{"formula": "ErPO4", "sg": "I41/amd", "measured": "a = 6.851, c = 5.997 Å (xenotime, single crystal, single-crystal X-ray diffraction)", "xc": "revPBE+D3", "lattice parameter a [Å]": 6.855, "lattice constant c [Å]": 6.010}
{"formula": "Ni2PdF6", "sg": "P-31m", "xc": "r²SCAN+U", "ab-plane hole mass [m₀]": 5.0, "effective hole mass along the crystallographic c axis [m₀]": 2.8}